Computed values

Ba5P (P4/mmm) was studied in r2SCAN meta-GGA, where its largest spin moment within a sphere equals 0.08 μB.